r²SCAN predicts that the YSi/AlAs(001) interface has an energy per unit interface area of -0.46 J m-2.
r²SCAN predicts that Pt2Ga3 on AlN(0001) has an energy per unit interface area of 1.89 J m-2.
r²SCAN predicts that the NiP3/GaN(0001) interface has an energy per unit interface area of 1.91 J m-2.
r²SCAN gives Gd on BAs(001) an energy per unit interface area of -2.10 J m-2.